Simulation summary

compound; space group; method; result
CsCl-type TiRu; -; DFT (PBEsol); "unit cell volume 28.22 Å³; number of atoms in the cell 2; volume per atom 14.11 Å³"
ZrGeSeS₃; Cmc2₁, No. 36; r2SCAN+rVV10; "unit cell volume 538.8 Å³; number of atoms in the cell 24"
monoclinic silicon arsenide; C2/m, No. 12; SCAN+rVV10; "unit cell volume 546.9 Å³; number of atoms in the cell 24"
ilmenite CdSnO3; R-3; r2SCAN meta-GGA; "unit cell volume (hexagonal axes) 393.3 Å³; number of formula units Z 6; volume per atom 13.11 Å³"
SrLi2Si2; I4/mmm; PET-OMat-S (machine-learned potential); "unit cell volume 213.5 Å³; number of formula units Z 2"
Ti₅C₄O; Immm, No. 71; DFT (PBEsol); "unit cell volume 196.7 Å³; number of atoms in the cell 20"
tetragonal tungsten disilicide; I4/mmm, No. 139; DFT (PBEsol); unit cell volume (6 atoms) 80.09 Å³
AlCoPtNi; Pmm2, No. 25; PET-OMat-S (machine-learned potential); "unit cell volume 50.89 Å³; number of formula units Z 1"
α-VIr; -; r2SCAN meta-GGA; "unit cell volume 108.7 Å³; number of atoms in the cell 8; volume per atom 13.59 Å³"
BaAgB3S6; Cc; r2SCAN meta-GGA; "unit cell volume 1003 Å³; number of formula units Z 4"
open-framework silicon (Si24); -; PET-OMat-S (machine-learned potential); "unit cell volume 528.3 Å³; number of atoms in the cell 24"
MnVO4·H2O; C2/c; r2SCAN meta-GGA; "unit cell volume 400.3 Å³; number of formula units Z 4"
calcio-olivine (dicalcium silicate); -; DFT (PBEsol); "unit cell volume 382.0 Å³; number of atoms in the cell 28"
V₅RhZn₂; P4̄m2, No. 115; DFT (PBEsol); unit cell volume (Z = 1) 103.7 Å³
Cu₂GaAl₂; P3̄m1, No. 164; DFT (PBEsol); "unit cell volume 72.68 Å³; number of formula units Z 1"
Cs₂BaNb₂O₇; Fmm2, No. 42; r2SCAN meta-GGA; unit cell volume (48 atoms) 804.5 Å³